DFT results

When Na2HP3O9 [P-1] is calculated with r²SCAN, the energy above the convex hull is 0.0 meV/atom, the cohesive energy per atom is 4.92 eV atom⁻¹ and the ρ$_{calc}$ is 2.53 g/cc.
We ran r²SCAN+rVV10 on LaAgSnSe$_3$ [No. 63] and found that its energy above the convex hull is 126 meV/atom, its cohesive energy per atom is 4.24 eV atom⁻¹, its ρ$_{calc}$ is 6.33 g/cc and its formation energy E$_f$ calculated with spin–orbit coupling (SOC) is -1.070 eV atom⁻¹.